Formula  Space group  System  Theory  PBEsol-BTE average phonon linewidth normalized by frequency at 300 K [%]  Ratio of off-diagonal to total phonon thermal conductivity at 300 K in a PBEsol BTE calculation [%]
Ba2MnS3  #62  temperature: 300  Boltzmann equation in PBEsol  1.86  6.02